{"compound": "SnInMgLa", "space_group": "Pmmm", "method": "r²SCAN", "perceptual lightness L*": 85, "a*": -1, "CIE 1976 b* coordinate": 5, "C*ab": 5}